Simulation summary

Calculations on AgBaCuF<sub>6</sub> (No. 149) with r2SCAN meta-GGA yield a V/N of 16.6 Å³/atom.
With r2SCAN meta-GGA, we obtain for BaAl2TeO6 (C2/c) a root mean square displacement (RMSD) of Ba along the crystallographic a axis at 298 K of 0.099 Å, a square root of the b-axis mean-square displacement of Ba at 298 K of 0.091 Å, a root-mean-square displacement of barium along the c axis at 298 K of 0.078 Å, a root mean square displacement (RMSD) of Al along the crystallographic a axis at 298 K of 0.076 Å, a square root of the b-axis mean-square displacement of Al at 298 K of 0.085 Å and a root-mean-square displacement of aluminum along the c axis at 298 K of 0.069 Å.
Calculations on DyMn<sub>2</sub> (No. 63) with r2SCAN meta-GGA yield a Dy 5d electron count per atom (filled states) of 2.5, a barycentre of the filled part of the Dy 5d band referenced to the Fermi energy of -1.64 eV, a Mn 3d electron count per atom (filled states) of 5.5 and a barycentre of the filled part of the Mn 3d band referenced to the Fermi energy of -3.06 eV.
With r2SCAN meta-GGA, we obtain for Cu at infinite dilution in GaPt<sub>2</sub>Zr (No. 63) (remark: it replaces Ga; with a chemical potential of -0.72 eV for the replaced atom) a dissolution energy from the elemental solute of 0.32 eV.
With r2SCAN meta-GGA, we obtain for CsF<sub>8</sub>Os (No. 129) a nearest-neighbour Os–F distance of 1.90 Å and a nearest-neighbour Cs–F distance of 3.16 Å.
With r2SCAN+U, we obtain for HgMnTeO6 (P312) an average spin moment per Mn atom including induced moments of 3 μB.
With r2SCAN+rVV10, we obtain for As2S3 (P21/c) a r2SCAN Boltzmann-transport lattice thermal conductivity κ<sub>l</sub> along the best-conducting direction at 300 K of 6.41 W/m-K.
With r2SCAN meta-GGA, we obtain for Ba2Pd2Zn15 (R-3m) a ρλ product along the least favorable axis of 29.6 ×10⁻¹⁶ Ω m².
Calculations on inverse spinel dizinc stannate (No. 74) (at 300 K) with r2SCAN meta-GGA yield an upper cut-off frequency enclosing 50% of the integrated spectral thermal conductivity κ(ω) of 57 cm^-1 and an upper cut-off frequency enclosing 90% of the integrated spectral thermal conductivity κ(ω) of 136 cm^-1.
Calculations on CuF<sub>8</sub>Li<sub>2</sub>Ru (No. 65) with r2SCAN+U yield a ΔE<sub>hull</sub> of 19 meV per atom and a crystal density of 4.14 g/cm^3.
Calculations on HI3O8 (P21/c) with r2SCAN+rVV10 yield a single-crystal elastic constant C46 of 0.5 GPa.
Calculations on BaSbTb (No. 139) with r2SCAN meta-GGA yield a G of 19 GPa and a Young's modulus E of 48 GPa.